Computed values

r2SCAN predicts that trigonal magnesium fluorozirconate (MgZrF6) [P312] has a calculated band gap E_g of 7.31 eV.
r2SCAN gives hexagonal Pd2ZrIn [P63/mmc] a wavelength of the dip in R(λ) of 750 nm and a reflectivity at the dip wavelength of 28 %.
r2SCAN with HSE06 band edges predicts that Sr on Ag's site in CaAgSb [Pnma] (in the growth that favours it most) (remark: further charges may be stable) has a formation energy ΔE_f with the Fermi level at the center of the bandgap of 2.08 eV.
r2SCAN predicts that K3PaO4 [P2/c] has an E_form of -2.69 eV/atom.
vdW-DF-cx predicts that a neutral Nb vacancy in a sheet of NbSe2I2 (30-atom cell) (remark: doubtful) has a net spin magnetisation per cell of 0.000 Bohr magnetons and a largest on-site spin moment of 0.001 Bohr magnetons.
r2SCAN+rVV10 predicts that Sc2NiZn [Amm2] has a density of states N(E) averaged over approximately E_F ± 0.2 eV of 0.784 states/eV per atom and a mean magnitude of the group velocity on the Fermi surface of 2.711 10⁵ m/s.
r2SCAN and r2SCAN+rVV10 gives tetragonal Cu2MgSnTe4 [I-42m] a high-frequency dielectric constant ε_∞ of 11.8, a lattice contribution to the static dielectric constant of 1.71, a refr. index of 3.43, a n_max − n_min of 0.274, a sub-bandgap reflectance of 0.301 and an α_el of 44.1 Å³ per formula unit.
r2SCAN gives hexagonal SrCo2Ga9 [P6/mmm] a spectral reflectance R(λ) at 450 nm of 57 %, a spectral reflectance R(λ) at 550 nm of 62 %, a spectral reflectance R(λ) at 633 nm of 62 % and a spectral reflectance R(λ) at 650 nm of 62 %.
r2SCAN gives orthorhombic CaGaGe [Imm2] a bare Drude plasma energy of 3.04 eV, a minimum Drude plasma frequency over polarization directions of 2.23 eV, a position of the lowest plasmon resonance of 13.56 eV, a solar absorptivity of the opaque material of 51 %, a T_lum (film thickness 10 nm) of 28 % and a bandwidth of hyperbolic dispersion of 0.00 eV.
r2SCAN gives monoclinic Ta2Ga2Al [C2/c] a Fermi-level density of states of 0.41 per eV per atom.
r2SCAN gives tetragonal HoNi10Si2 [P4/nmm] a bulk modulus (K) of 186 GPa.
r2SCAN+D3(BJ)-ATM predicts that tetragonal TaZn2Si [P4/mmm] has a product of resistivity and electron mean free path in the ab plane of 7.430 10⁻¹⁶ Ω m² and a c-axis resistivity scaling figure of merit (ρ_0λ) of 10.46 10⁻¹⁶ Ω m².
r2SCAN+U shifted to the HSE06 gap predicts that monoclinic YFeCrO5 [P21/c] has a refractive index n (λ → ∞) of 2.26, a high-frequency dielectric constant ε_∞ of 5.09, an index of refraction at 589 nm of 2.42, a long-wavelength refractive-index anisotropy of 0.177, a Δn(589 nm) of 0.219 and an optical absorption edge at 1 μm⁻¹ (direct transitions only) of 2.40 eV.
SevenNet-0 (machine-learned potential) predicts that orthorhombic CaAg2GeS4 [I222] (+0.75% uniaxial deformation along [100]) has a min. optical phonon freq. at Γ (imag. as negative) of 47.29 cm-1.
r2SCAN gives monoclinic LaMn3Si2 [C2/m] a La 5d partial density of states at the Fermi level per eV per La atom of 0.51, a La 4f partial density of states at the Fermi level per eV per La atom of 0.11, a Mn 3d partial density of states at the Fermi level per eV per Mn atom of 0.80 and a Si 3p partial density of states at the Fermi level per eV per Si atom of 0.26.
r2SCAN+rVV10 with HSE06 band edges predicts that a tetragonal MgF2(100)/rock-salt CdO(100) stack has a ΔE_v (MgF2 relative to CdO) of -4.38 eV and a ΔE_c (MgF2 relative to CdO) of 4.37 eV.